First-principles data

r²SCAN with spin–orbit coupling predicts that FeSb$_2$ in Pnnm, No. 58 has a spin-only magnetisation of 0.07 T.
r²SCAN with spin–orbit coupling gives ScCoCuSi$_2$ in I-4m2, No. 119 a spin-only magnetisation of 0.23 T.